Simulation summary

hexagonal Zr₂IrAl₃ (P6₃/mmc) by DFT-r2SCAN => cell volume V (Z = 2) 204.4 Å³, volume per atom 17.03 Å³
monoclinic Tl₃NSe₂S (Cm) by PET-MAD-S 1.6 (machine-learned potential) (remark: doubtful: it relaxed to a cell whose proportions differ from the given one's by over 8%) => cell volume V 359.6 Å³, number of formula units Z 2, volume per atom 25.68 Å³
VSnS4 (C2/m) by PBE+D3(BJ) => cell volume V (Z = 2) 234.6 Å³
orthorhombic Sr₂HfZrO₆ (Amm2) by DFT-PBE => cell volume V (20 atoms) 288.0 Å³